Q: What does r²SCAN+rVV10 give for BiSe6Sn5 (C2/m)?
A: The ΔE_hull is 83 meV per atom, the cohesion energy is 3.38 eV atom⁻¹, the total DOS at the Fermi energy is 0.26 per eV per atom, the bare linear specific-heat coefficient γb is 7.4 mJ/(mol K²), the crystal density is 6.54 g/cm^3 and the formation energy with SOC is -0.368 eV atom⁻¹.

Task: estimate the PBEsol+DMFT result for Al2GaV3Zn6 (C2/m) ((001)-plane biaxial strain: -0.75%).
Answer: Sommerfeld coefficient 13.69 mJ/(mol K²)

Experimentally, PtTe (C2/m) has a heat capacity of 11.93 cal/(mol K) (298 K).
Task: estimate the r²SCAN+rVV10 result for PtTe (R-3m).
Answer: constant-volume heat capacity (Cv, 50 K) 21.8 J/(mol K), constant-volume heat capacity (Cv, 100 K) 38.2 J/(mol K), constant-volume heat capacity (Cv, 200 K) 46.4 J/(mol K), constant-volume heat capacity (Cv, 298 K) 48.2 J/(mol K), constant-volume heat capacity (Cv, 600 K) 49.4 J/(mol K) and constant-volume heat capacity (Cv, 1000 K) 49.8 J/(mol K)

Task: estimate the r²SCAN result for AlAuSc2 (Amm2).
Answer: ΔE_hull 41 meV per atom, cohesion energy 4.42 eV atom⁻¹, total DOS at the Fermi energy 0.60 per eV per atom, bare linear specific-heat coefficient γb 5.68 mJ/(mol K²), crystal density 6.47 g/cm^3 and formation energy with SOC -0.680 eV atom⁻¹

Task: estimate the r²SCAN result for Au2Ba8PdZn (P2/m).
Answer: ΔE_hull 40 meV per atom, cohesion energy 2.80 eV atom⁻¹, total DOS at the Fermi energy 0.73 per eV per atom, bare linear specific-heat coefficient γb 20.5 mJ/(mol K²), crystal density 4.68 g/cm^3 and formation energy with SOC -0.400 eV atom⁻¹

Task: estimate the r²SCAN result for In5MgNi (P4/mmm).
Answer: ΔE_hull 56 meV per atom, cohesion energy 2.70 eV atom⁻¹, total DOS at the Fermi energy 0.39 per eV per atom, bare linear specific-heat coefficient γb 6.51 mJ/(mol K²) and crystal density 7.07 g/cm^3

Experimentally, KOH(H2O) (phase not stated) has a standard entropy of 28 cal/(mol K) (298.15 K).
Q: What does r²SCAN give for KOH·H2O (P21/c)?
A: The entropy of lattice vibrations at 50 K is 10.2 J/(mol K), the entropy of lattice vibrations at 100 K is 33.6 J/(mol K), the entropy of lattice vibrations at 200 K is 73.2 J/(mol K), the entropy of lattice vibrations at 298 K is 102.6 J/(mol K), the entropy of lattice vibrations at 600 K is 167.4 J/(mol K) and the entropy of lattice vibrations at 1000 K is 225.0 J/(mol K).

Task: estimate the r²SCAN result for As4Ca2Co3 (P-4m2).
Answer: ΔE_hull 56 meV per atom, cohesion energy 3.92 eV atom⁻¹, total DOS at the Fermi energy 0.49 per eV per atom, bare linear specific-heat coefficient γb 10.44 mJ/(mol K²) and crystal density 5.88 g/cm^3

Task: estimate the r²SCAN result for Ga5La3O14Ta (P321).
Answer: ΔE_hull 71 meV per atom, cohesion energy 5.95 eV atom⁻¹, total DOS at the Fermi energy 0.15 per eV per atom, bare linear specific-heat coefficient γb 8.3 mJ/(mol K²), crystal density 6.32 g/cm^3 and formation energy with SOC -2.745 eV atom⁻¹

Task: estimate the r²SCAN result for Cu7NiZn4 (P-1).
Answer: ΔE_hull 36 meV per atom, cohesion energy 3.22 eV atom⁻¹, total DOS at the Fermi energy 0.32 per eV per atom, bare linear specific-heat coefficient γb 9.2 mJ/(mol K²) and crystal density 8.83 g/cm^3

Task: estimate the r²SCAN result for CoRuScSn (F-43m).
Answer: ΔE_hull 63 meV per atom, cohesion energy 5.01 eV atom⁻¹, total DOS at the Fermi energy 0.18 per eV per atom, bare linear specific-heat coefficient γb 1.72 mJ/(mol K²), crystal density 8.63 g/cm^3 and formation energy with SOC -0.428 eV atom⁻¹

Q: What does PBEsol+DMFT give for a (110) film of TiW2Mn (about 9 Å thick, with Zr for the outermost Ti)?
A: The Sommerfeld coefficient is 16.616 mJ/(mol K²).

Task: estimate the r²SCAN result for Al2Cu4HfZr (P-6m2).
Answer: ΔE_hull 10 meV per atom, cohesion energy 4.73 eV atom⁻¹, total DOS at the Fermi energy 0.33 per eV per atom, bare linear specific-heat coefficient γb 6.24 mJ/(mol K²), crystal density 7.94 g/cm^3 and formation energy with SOC -0.378 eV atom⁻¹

Task: estimate the r²SCAN result for CaMoO6Sr2 (P21/c).
Answer: constant-volume heat capacity (Cv, 50 K) 39 J/(mol K), constant-volume heat capacity (Cv, 100 K) 95 J/(mol K), constant-volume heat capacity (Cv, 200 K) 166 J/(mol K), constant-volume heat capacity (Cv, 298 K) 201 J/(mol K), constant-volume heat capacity (Cv, 600 K) 235 J/(mol K) and constant-volume heat capacity (Cv, 1000 K) 244 J/(mol K)

Task: estimate the r²SCAN+rVV10 result for amorphous As31Se52Te17 (remark: a learned potential made the glass).
Answer: vibrational entropy (300 K) 5.29 k_B per atom and zero-point energy per atom 24.0 meV per atom

Q: What does r²SCAN, quasi-harmonic to first order, at constant pressure, with the electrons' part, if any give for LiNb3O8 (P21/c)?
A: The r2SCAN isobaric heat capacity at 300 K is 228 J/(mol K).